First-principles data

At the r²SCAN+rVV10 level, a Rb3Bi2I6Cl3(10-13) slab (P-3m1, #164) shows a surface energy of 0.17 J/m2.
According to r2SCAN, a Mn4FeGe3(10-12) slab (P-31m, #162) has a surface energy of 1.28 J/m2.
At the r2SCAN level, a LaOSe(311) slab (Cmce, #64) shows a surface energy of 0.56 J/m2.
According to r2SCAN, a BeB12N2(02-21) slab (R-3m, #166) has a surface energy of 3.50 J/m2.